Simulation summary

Formula, Symmetry, Method, Result
YAg2Sb2, Cmcm, r2SCAN, average partial charge on yttrium by Bader partitioning 1.68 e; average partial charge on silver by Bader partitioning -0.09 e; average partial charge on antimony by Bader partitioning -0.75 e
SrAl2(PO4)2F2, P212121, r2SCAN, average partial charge on strontium by Bader partitioning 1.71 e; average partial charge on aluminum by Bader partitioning 2.63 e; average partial charge on phosphorus by Bader partitioning 3.90 e; average partial charge on oxygen by Bader partitioning -1.62 e; average partial charge on fluorine by Bader partitioning -0.91 e